Calculated properties

1. Ag2FeGeSe4 [Pmn2_1]: r2SCAN shear modulus 16 GPa, elastic modulus 43 GPa
2. CsC2N5 [C2/c], holes: r2SCAN + SOC (remark: The holes are so heavy that they may hop rather than move in bands, which the calculation assumes) Seebeck coefficient S at T = 300 K and doping concentration 1e+18 cm⁻³ 748 μV/K, Seebeck coefficient S at T = 300 K and doping concentration 1e+19 cm⁻³ 550 μV/K, Seebeck coefficient S at T = 300 K and doping concentration 1e+20 cm⁻³ 352 μV/K, Seebeck coefficient S at T = 300 K and doping concentration 1e+21 cm⁻³ 152 μV/K